Calculated properties

We ran r2SCAN on cubic Ir1 Mo1 Nb1 Ti1 (F4̄3m) and found that its formation energy is -0.58 eV per atom.